Calculated properties

GFN1-xTB (tight binding) run on Ge6 Pb1 Si4 Sn1 (C222, No. 21) finished: unit cell volume = 603.6 Å³, number of formula units Z = 2
PBEsol run on Al9 Ca2 La1 (R-3m, No. 166) finished: volume of the conventional unit cell (hexagonal axes, 36 atoms) = 726.3 Å³
MACE-MPA-0 (machine-learned potential) run on Ba2 O5 Sc2 (C2/m, No. 12) finished: unit cell volume (18 atoms) = 309.0 Å³
r2SCAN+U run on F6 Rb3 W1 (P4/mnc, No. 128) finished: unit cell volume = 392.8 Å³, number of atoms in the cell = 20
PBE run on CuAu-ordered Ga2PAs (P-4m2) finished: unit cell volume = 89.76 Å³, number of formula units Z = 1
RPBE run on C1 Sn1 (P63mc, No. 186) finished: unit cell volume = 134.8 Å³, number of atoms in the cell = 8, volume per atom = 16.85 Å³
MACE-MPA-0 (machine-learned potential) run on delafossite AgScO2 (R-3m) finished: cell volume (hexagonal axes) = 171.8 Å³, number of atoms in the cell = 12
r²SCAN run on Al4 Co2 Cu1 Pt1 (I4/mmm, No. 139) finished: unit cell volume = 203.5 Å³, number of formula units Z = 2
HSE06 run on Al1 Hf1 In1 Ta1 (P4mm, No. 99) finished: unit cell volume (Z = 1) = 75.51 Å³, volume per atom = 18.88 Å³
PBE run on Ta3ReOs2Si3 (Ima2) finished: cell volume = 539.6 Å³, number of atoms in the cell = 36
SevenNet-0 (machine-learned potential) run on F6 Mg1 Sr1 Zn1 (P312, No. 149) finished: volume of the conventional unit cell = 130.2 Å³, number of formula units Z = 1
r2SCAN+rVV10 run on Br10 Ca3 Rb4 (I4/mmm, No. 139) finished: volume of the conventional unit cell (Z = 2) = 1241 Å³
PET-OMat-S (machine-learned potential) run on L12 YAl3 finished: unit cell volume (4 atoms) = 77.54 Å³, volume per atom = 19.39 Å³
r²SCAN run on Au5 Ca1 Zn1 (I-4m2, No. 119) finished: unit cell volume (Z = 2) = 264.6 Å³, volume per atom = 18.90 Å³
r²SCAN run on Ge2 O2 Pt1 Rb6 S6 (P-1, No. 2) finished: cell volume V = 477.7 Å³, number of atoms in the cell = 17
rigid-ion Morse (force field) run on karrooite (MgTi2O5) (Cmcm) finished: unit-cell volume = 372.8 Å³, number of formula units Z = 4
r²SCAN run on Au1 Pt5 (P4/mmm, No. 123) finished: unit cell volume (Z = 1) = 93.84 Å³, volume per atom = 15.64 Å³
PBEsol run on hexagonal V2N finished: cell volume V = 91.44 Å³, number of atoms in the cell = 9
r²SCAN run on thortveitite (Sc2Si2O7) finished: unit-cell volume (Z = 2) = 253.0 Å³
MACE-MPA-0 (machine-learned potential) run on Al3 Co2 (P-3m1, No. 164) finished: volume of the unit cell = 68.47 Å³, number of formula units Z = 1, volume per atom = 13.69 Å³
r2SCAN+D3(BJ)-ATM run on Ba2 Cd2 Cu2 O5 (C2/m, No. 12) finished: unit cell volume = 333.4 Å³, number of formula units Z = 2
r²SCAN run on Bi1 Ga4 In12 P15 (P-4m2, No. 115) finished: unit cell volume = 799.7 Å³, number of atoms in the cell = 32, volume per atom = 24.99 Å³
r2SCAN+rVV10 run on P1 Ti3 (I-4, No. 82) finished: cell volume V (32 atoms) = 488.3 Å³
optPBE-vdW run on Mn2 Ni1 Pd3 (C2/m, No. 12) finished: unit cell volume = 173.6 Å³, number of atoms in the cell = 12
r2SCANh run on Mg2 P2 Sn1 Te1 (Cmc21, No. 36) finished: cell volume V (24 atoms) = 656.2 Å³
SevenNet-l3i5 (machine-learned potential) run on Hf1 Si8 Ti2 Zr1 (Pm, No. 6) finished: unit cell volume (12 atoms) = 186.0 Å³
optB88-vdW run on B1 N2 Sb1 (P-6m2, No. 187) finished: conventional cell volume (4 atoms) = 50.17 Å³
r2SCAN+U run on O4 Ta1 V1 (I41md, No. 109) finished: cell volume = 266.4 Å³, number of atoms in the cell = 24
r²SCAN run on Al4 Ge2 Rh1 Sm2 (I4/mmm, No. 139) finished: volume of the conventional unit cell = 352.6 Å³, number of atoms in the cell = 18, volume per atom = 19.59 Å³
r2SCAN+rVV10 run on Sb2AsSe (R-3m) finished: unit cell volume (hexagonal axes, 12 atoms) = 301.1 Å³, volume per atom = 25.09 Å³
PBEsol run on Ag2Cu3 (P4/mmm) finished: conventional cell volume (10 atoms) = 134.9 Å³
r²SCAN run on C4 Nb1 Ta3 (I4/mmm, No. 139) finished: unit cell volume = 178.3 Å³, number of atoms in the cell = 16